Simulation summary

When Cd2ZrO4 [Pbam] is calculated with DFT-r2SCAN, the cell volume V is 182.7 Å³ and the number of atoms in the cell is 14.

We ran DFT-PBEsol on Sr2Ir2CuSi3 [Amm2] and found that its volume of the conventional unit cell (16 atoms) is 296.3 Å³.

We ran DFT-PBEsol on CdZnC4N4S4 [I-4] and found that its volume of the conventional unit cell is 569.2 Å³, its number of atoms in the cell is 28 and its volume per atom is 20.33 Å³.

We ran r²SCAN0 on RbFeMo2O8 [P-3m1] and found that its unit cell volume (12 atoms) is 207.5 Å³.

We ran PET-OMat-S+D3(BJ) (machine-learned potential) on β-InSe [P63/mmc] and found that its volume of the conventional unit cell (Z = 4) is 236.2 Å³ and its volume per atom is 29.53 Å³.

We ran r²SCAN+rVV10 on ZrSnPtS6 [P3m1] and found that its volume of the conventional unit cell (9 atoms) is 193.1 Å³.

We ran PET-OMAD-S (machine-learned potential) on D019 MoIr3 and found that its volume of the unit cell is 113.7 Å³, its number of formula units Z is 2 and its volume per atom is 14.21 Å³.

When SrCuGaN [P4/nmm] is calculated with PET-MAD-S 1.6 (machine-learned potential), the conventional cell volume (Z = 2) is 137.4 Å³.

When MnCoCuGe2 [P3m1] is calculated with DFT-r2SCAN, the conventional cell volume (Z = 1) is 70.35 Å³.

We ran vdW-DF3-opt1 on ZrS [P4/nmm] and found that its cell volume V is 70.42 Å³, its number of formula units Z is 2 and its volume per atom is 17.61 Å³.

We ran PET-OMat-S (machine-learned potential) on Ba2SrFeO6 [I4/m] and found that its cell volume V (20 atoms) is 309.6 Å³ and its volume per atom is 15.48 Å³.

When rock-salt CdTe is calculated with r²SCAN+rVV10, the volume of the unit cell is 221.4 Å³, the number of formula units Z is 4 and the volume per atom is 27.68 Å³.